Computed values

formula	space group	functional	result
TaMoWReSe8	Pmm2	rVV10	cell volume V (12 atoms) 257.2 Å³
Ga4Sb3P	P-43m	PET-OMat-S (machine-learned potential)	cell volume V 220.6 Å³; number of atoms in the cell 8
Mg-Zr-Sn compound Mg₆ZrSn	Amm2	PET-OMat-S (machine-learned potential)	cell volume V (Z = 2) 357.7 Å³
aluminum silicide (Al₅Si)	Cmmm	MACE-MPA-0 (machine-learned potential)	cell volume V 190.3 Å³; number of atoms in the cell 12
Al₂As₃Ga₂P	R3m	SevenNet-0 (machine-learned potential)	cell volume V (hexagonal axes, 24 atoms) 549.4 Å³
S₂Se₄Zr₃	R3	r2SCAN+D3(BJ)	cell volume V (hexagonal axes, 27 atoms) 665.5 Å³
Co-Cu compound Co₂Cu	I4/mcm	EAM (force field)	cell volume V (Z = 4) 145.1 Å³
lithium ruthenium hydride (Li₄RuH₆)	R3̄c	r2SCAN+rVV10	cell volume V (hexagonal axes) 553.1 Å³; number of formula units Z 6